Q: What does PET-OMat, harmonic, on a structure that the potential relaxed and DFT didn't give for RuCr2BaO6 (Cmcm, no. 63)?
A: The upper-to-lower edge frequency ratio of the lowest phonon band gap (machine-learning potential, 1 if no gap) is 1.11, the ZPE (MLIP) is 63.8 meV per atom and the MLIP vibrational entropy S_vib at 298 K is 194 J/(mol K).

Task: estimate the a learned potential, harmonic, on a structure that the potential relaxed and DFT didn't result for TaTi2Zr3O (Fd-3m, no. 227) (element: Ta).
Answer: upper-to-lower edge frequency ratio of the lowest phonon band gap (machine-learning potential, 1 if no gap) 1.09, ZPE (MLIP) 34.6 meV per atom, MLIP vibrational entropy S_vib at 298 K 228.2 J/(mol K), tantalum phonon band centre from a machine-learned interatomic potential 77 cm^-1 and rms displacement of Ta along one axis at 298 K from a machine-learned potential 0.155 Å

Q: What does a learned potential, harmonic, on a structure that the potential relaxed and DFT didn't give for La2Lu5Pd4 (I4/mmm) (element: La)?
A: The upper-to-lower edge frequency ratio of the lowest phonon band gap (machine-learning potential, 1 if no gap) is 1, the ZPE (MLIP) is 15.6 meV per atom, the MLIP vibrational entropy S_vib at 298 K is 539 J/(mol K) and the lanthanum phonon band centre from a machine-learned interatomic potential is 62 cm^-1.

Q: What does PET-MAD, harmonic, on a structure that the potential relaxed and DFT didn't give for AuGa3O6 (P2/m)?
A: The upper-to-lower edge frequency ratio of the lowest phonon band gap (machine-learning potential, 1 if no gap) is 1.06, the ZPE (MLIP) is 69.7 meV per atom and the MLIP vibrational entropy S_vib at 298 K is 196 J/(mol K).